Computed values

r2SCAN+rVV10 run on Cs6H3Br2Cl in C2/m finished: formation energy = -1.19 eV per atom
vdW-DF-cx run on Sr2Co2O5 in Ima2 finished: formation energy = -1.93 eV per atom
r2SCAN, corrected for spin-orbit coupling run on rock-salt YbSe in Fm-3m finished: formation energy = -2.24 eV per atom; vs lab value: formation enthalpy = -443.9 kJ/mol (298 K, mean of second and third law, EuSe thermal functions used, Knudsen weight loss)
DFT (r2SCAN) run on phi-AgIn2 finished: formation energy = -0.05 eV per atom
DFT (r2SCAN) run on HfAu2Zn3 in P6/mmm finished: formation energy = -0.26 eV per atom
DFT (PBEsol) run on Sb4O2S2TeSe in Cm (remark: doubtful: it includes the strain energy of another functional's geometry) finished: formation energy = -0.53 eV per atom
rSCAN run on NbIrSi in Pnma (remark: doubtful: it includes the strain energy of another functional's geometry) finished: formation energy = -0.92 eV per atom
hybrid DFT (HSE06) run on RuCuTi2 in Fm-3m finished: formation energy = -0.45 eV per atom
r2SCAN+rVV10 run on YTaS4 in C2/c finished: formation energy = -1.54 eV per atom
DFT (r2SCAN) run on SrMgZn2Ge2 in P-3m1 finished: formation energy = -0.39 eV per atom
r2SCAN+U run on ZnBeFe2Si2O8 in R3 finished: formation energy = -2.44 eV per atom
DFT (r2SCAN) run on K2NaHgF6 in P2_1/c finished: formation energy = -2.34 eV per atom
r2SCAN+rVV10 run on FeSc2RuTe6 in Pm finished: formation energy = -0.80 eV per atom
r2SCAN+rVV10 run on KBa5PtBi2 in Immm, spin polarization neglected finished: formation energy = -0.75 eV per atom
MS-B86bl run on Ta6FeAlGa in P-6 finished: formation energy = -0.17 eV per atom
DFT (r2SCAN) run on Fe5Ni3 in R32 finished: formation energy = 0.04 eV per atom